Computed values

Compound, Space group, Method, Remark, Result
triclinic C32H34N4O2, "P-1, No. 2", r2SCAN+rVV10, -, magnetization M 0.00 μB per atom
KCdZn2(BO3)2F, P-31c, r2SCAN shifted to the HSE06 gap, -, photon energy hν at the 1 per micron onset of direct absorption 5.31 eV; computed excess of the optical onset over the energy gap 0.68 eV; photon energy hν at the 10 per micron onset of direct absorption 6.35 eV; direct-transition absorption coefficient α(589 nm) 0.00 per μm; theoretical maximum power conversion efficiency of a 0.5 μm thick solar cell from direct absorption 0.0 %
tetragonal As2 Ca1 Ge1, "I-42d, No. 122", PBEsol, without LO-TO splitting, highest optical phonon frequency at Γ 284 cm^-1
tetragonal Ge3 Ni1 Rh1 Sc1, "I4/mmm, No. 139", r²SCAN, -, per-atom electron population of the occupied Sc(3d) states 1.8; Sc 3d-band center vs. EF (occupied states) -2.18 eV; per-atom electron population of the occupied Ni(3d) states 8.9; Ni 3d-band center vs. EF (occupied states) -2.72 eV; per-atom electron population of the occupied Rh(4d) states 8.4; Rh 4d-band center vs. EF (occupied states) -2.98 eV
MgZn4Co6O16, Cm, r2SCAN+U shifted to the HSE06 gap, -, computed excess of the optical onset over the energy gap 0.29 eV; photon energy hν at the 10 per micron onset of direct absorption 2.39 eV; direct-transition absorption coefficient α(589 nm) 2.3 per μm; theoretical maximum power conversion efficiency of a 0.5 μm thick solar cell from direct absorption 22.4 %
tetragonal Ge1 In1 Sr1 Zn2, "I4mm, No. 107", r²SCAN, -, average interband dielectric loss factor ε″ over the 800–2500 nm band 16
monoclinic Br1 Cs1 F1 H1, "Pm, No. 6", r2SCAN+rVV10, -, EFG Vzz (F) 19.0 ×10²¹ V/m²; EFG asymmetry parameter η at the F site 0.07
rhombohedral tricobalt tellurate, "R3, No. 146", r2SCAN+U and HSE06, -, elastic tensor component C15 0.0 GPa
Ag3SI, R3, r²SCAN, -, max. longitudinal piezo coefficient e 0.30 C/m2; highest longitudinal piezoelectric charge constant d 11.4 pC/N; largest piezoelectric shear constant d 22.7 pC/N; hydrostatic d coefficient magnitude 4.0 pC/N; maximum longitudinal g coefficient 87.0 mV m/N; largest squared electromechanical coupling coefficient for thickness vibration 1.2 %
interface between Mo8P5 and GaAs(001), -, r²SCAN, -, interface energy 1.24 J m⁻²
monoclinic Mn1 Rh1 Se4, "C2/m, No. 12", LDA, -, DOS near EF (about ±0.2 eV) 0.501 states/eV per atom; spin polarisation in the vicinity of the Fermi level 2.93 %; largest local magnetic moment (spin contribution) 2.811 μ_B
KCrO3(IO3), P21/c, r2SCAN+rVV10, -, magnitude of the Cr quadrupole coupling constant 16.3 MHz; highest-frequency Cr NQR line 8.20 MHz; EFG Vzz (I) -58.8 ×10²¹ V/m²; EFG asymmetry parameter η at the I site 0.53; magnitude of the I quadrupole coupling constant 979 MHz; highest-frequency I NQR line 280 MHz